* BaUPO2 (No. 63): r2SCAN meta-GGA ΔE_hull 0.0 meV/atom, cohesive energy per atom 6.04 eV per atom, crystallographic density D_x 6.99 g/cc, DFT+SOC formation energy -2.749 eV per atom
* MgFeV(P2O7)2 (No. 1): r²SCAN+U shifted to the HSE06 gap RI (long-wavelength limit) 1.66, high-frequency dielectric constant ε_∞ 2.76, real part of the complex refractive index at 589 nm 1.69, optical birefringence (λ → ∞) 0.054, birefringence (λ = 589 nm) 0.059, Abbe number 26
* ErCuO3 (No. 57): r2SCAN meta-GGA ⟨q_Bader⟩(Er) 2.24 e, ⟨q_Bader⟩(Cu) 1.26 e, ⟨q_Bader⟩(O) -1.17 e
* Hf2Zr3Zn (No. 123): r2SCAN meta-GGA hyperbolic window width 0.00 eV, average imaginary part of the interband relative permittivity (800–2500 nm) 37
* Sr2SnGeTe5 (No. 36): r²SCAN+rVV10 atomic volume 33 Å³ per atom
* Sn2SSeTe2 (P3m1): DFT-LDA DOS within ~0.2 eV of E_F 0.349 states/eV per atom
* MgPd5Pt2 (No. 55): r2SCAN meta-GGA Pd 4d contribution to N(E_F) in states per eV per Pd atom 1.22, Pt 5d contribution to N(E_F) in states per eV per Pt atom 1.40
* ordered Mo0.75W0.25Se0.25S1.75 (No. 8): rVV10 E_form -0.9 eV per atom
* NbMo2Mn6Si3 (No. 12): DFT (PBEsol) lowest Γ-point phonon frequency excluding acoustic modes (imaginary reported as negative) 145.8 1/cm
* BaAg2Pa2S7 (I4/mmm): r²SCAN+rVV10 shifted to the HSE06 gap calculated absorption onset relative to the band gap 0.42 eV, direct-transition absorption onset at α = 10 × 10⁴ cm⁻¹ 1.94 eV, direct optical absorption coefficient α at λ = 589 nm 16 per μm, ideal solar conversion efficiency of a 0.5 micron thick PV cell without phonon-assisted absorption 20.4 %
* SiCl4 (I-43m): DFT-LDA elastic stiffness coefficient c11 7.10 GPa, elastic stiffness coefficient c12 8.40 GPa, elastic stiffness coefficient c44 7.98 GPa
* Ca3ZnCoO6 (No. 15): r²SCAN+U shifted to the HSE06 gap 589 nm refractive index for polarization 23° off the c-axis 2.20, index of refraction along b at a wavelength of 589 nm 2.25, refractive index at 589 nm for light polarized at 25° to a 2.34
* CsCuC2 (No. 131): r2SCAN meta-GGA K/G 2.49, longitudinal speed of sound 3.74 km/s, shear sound velocity 1.91 km/s, average acoustic velocity 2.14 km/s, θ_Debye 210 K, amorphous limit of the lattice thermal conductivity 0.46 W/(m·K)
* Sm3Ru2Ge4 (No. 12): r2SCAN meta-GGA 4p orbital population per Ge atom (occupied states) 2.8, mean energy of the filled germanium 4p states measured from the Fermi level -2.91 eV
* Ta2NbSi (No. 40), +1% biaxial strain in the (010) plane: HSE03+SOC calculated energy band gap 0.0 eV
* NbRh5 (Cmmm): r2SCAN meta-GGA modulus of rigidity (G) 147 GPa, E 374 GPa, lateral contraction ratio ν 0.27, crystallographic density D_x 11.8 g/cc, B 270 GPa, universal elastic anisotropy (A_U) 0.37
* Ti2GeH (No. 140): r2SCAN meta-GGA λ⟨ω²⟩ 448 meV², logarithmic moment ω_log of the Eliashberg spectral function at the r2SCAN level, after any spin-orbit correction 25.4 meV
* Sn3AsSe2 (No. 139): r²SCAN+rVV10 small-sphere absorption in water over the 400–700 nm range 9.2 μm²/μm³, small-sphere absorption in water over the 700–1350 nm range 3.2 μm²/μm³
* MgSc2Zn (P4mm): HSE06 hybrid DFT E_form -0.1 eV per atom
* Y5Pt2Bi (No. 140): r2SCAN meta-GGA small-sphere absorption in water over the 400–700 nm range 19 μm²/μm³, small-sphere absorption in water over the 700–1350 nm range 6.5 μm²/μm³
* a-Ca0.7Y0.3O0.84N0.21 on GaN: dielectric-dependent PBE0 (remark: a learned potential made the glass) calculated gate dielectric bandgap 2.954 eV
* Ba2AlSe4 (No. 11): r²SCAN+rVV10 (remark: has imaginary modes) phonon ω_min (imaginary modes negative) -155 1/cm, frequency of the highest phonon mode 401 1/cm
* Mg3ZrPt4 (No. 123): r2SCAN meta-GGA Zr spin moment magnitude (with SOC) 0.26 Bohr magnetons
* LaHfRh2 (No. 63): r2SCAN meta-GGA free-carrier plasma frequency 4.03 eV, square root of the mean-square Fermi velocity 4.69 ×10⁵ m/s, λ × ρ_0 15.1 ×10⁻¹⁶ Ω m², ω_p,min 2.25 eV, maximum plasma frequency 5.00 eV, ρλ product along the best axis 10.6 ×10⁻¹⁶ Ω m²
* HfZr5Ga3 (P63/mcm): r2SCAN meta-GGA atomic volume 20 Å³ per atom
* FrTlPb (No. 8): r2SCAN meta-GGA 6s orbital population per Tl atom (occupied states) 1.7, mean energy of the filled thallium 6s states measured from the Fermi level -5.90 eV, 6p orbital population per Tl atom (occupied states) 1.7, mean energy of the filled thallium 6p states measured from the Fermi level -2.40 eV, 6s orbital population per Pb atom (occupied states) 1.7, mean energy of the filled lead 6s states measured from the Fermi level -8.17 eV
* Zn5CN2 (P21): r²SCAN+rVV10 E_form 0.0 eV per atom
* C22H24N4O4Zn (No. 2): r²SCAN+rVV10 C44 11.6 GPa, C55 15.8 GPa, C66 13.7 GPa, C14 -8.5 GPa, C15 -4.8 GPa, C16 8.2 GPa
* Ge2Si5C (No. 156), at 6 GPa: LAK DOS within ~0.2 eV of E_F 0.064 states/eV per atom
* V4Mo3Cr (P4/mmm): r2SCAN meta-GGA modulus of rigidity (G) 63.9 GPa, E 173 GPa, lateral contraction ratio ν 0.35, crystallographic density D_x 8.10 g/cc, B 194 GPa, universal elastic anisotropy (A_U) 1.5
* NiPb (No. 129): r2SCAN meta-GGA E_form 0.2 eV per atom
* Zr5Rh6Zn (No. 71): r2SCAN meta-GGA ε_2^inter(0.5 eV) 96, ε_2^inter(0.75 eV) 40, ε_2^inter(1 eV) 23, ε_2^inter(1.25 eV) 19, ε_2^inter(1.5 eV) 17, ε_2^inter(2 eV) 12